Simulation summary

We ran DFT-PBE on CaFeP [P-6m2, hexagonal] and found that its cell volume is 55.20 Å³ and its number of formula units Z is 1.